Crystal & Space group & Method & Result \\
\hline
Ra$_{3}$Mg$_{2}$As$_{4}$ & C2/m & r²SCAN+rVV10 & mean atomic volume 31.2 Å³/atom \\
C11H10BrF3N2O3S & P-1 & r²SCAN+rVV10 & number of electrons in occupied 2p states per N atom 3.3; centre of gravity of the occupied N 2p states with respect to the top of the valence band -4.75 eV; number of electrons in occupied 3p states per S atom 1.4; centre of gravity of the occupied S 3p states with respect to the top of the valence band -5.67 eV; number of electrons in occupied 4p states per Br atom 4.8; centre of gravity of the occupied Br 4p states with respect to the top of the valence band -1.59 eV \\
BaCeI$_{4}$ & C2/c & r²SCAN+U & highest spin moment in any atom-centred sphere 1.40 Bohr magnetons \\
HfO$_{2}$ (111) [Fm$\bar{3}$m] deposited on Sr$_{3}$P$_{2}$O$_{8}$ (0001) [R$\bar{3}$m] & - & r²SCAN+rVV10 & ideal work of separation (W$_{sep}$) 0.405 J/m²; shortest interfacial contact distance 2.70 angstrom; interfacial dipole shift 0.459 eV \\